According to r2SCAN meta-GGA, orthorhombic Ag$_3$O$_2$(SeO$_4$) (space group Cmc2$_1$, #36) has a Fermi-level density of states of 0.17 per eV per atom. According to r2SCAN meta-GGA, monoclinic Hf$_2$CoSi$_2$ (space group C2/m, #12) has a Fermi-level density of states of 0.33 per eV per atom.